r²SCAN+rVV10 predicts that orthorhombic Ga₅P₃Te₃ [No. 25] has a threshold photon energy ħω_ib for interband absorption of 1.64 eV, a percentage of solar radiation absorbed by an opaque slab of 66 %, a visible transmittance T_vis at a film thickness of 10 nm of 47 %, a hyperbolic spectral bandwidth Δ(ħω) of 0.00 eV and a mean imaginary part of the interband dielectric function from 800 to 2500 nm of 0.52.
r2SCAN gives lautite (CuAsS) [Pnma] a threshold photon energy ħω_ib for interband absorption of 0.44 eV, a percentage of solar radiation absorbed by an opaque slab of 63 %, a visible transmittance T_vis at a film thickness of 10 nm of 37 %, a hyperbolic spectral bandwidth Δ(ħω) of 0.00 eV and a mean imaginary part of the interband dielectric function from 800 to 2500 nm of 6.2.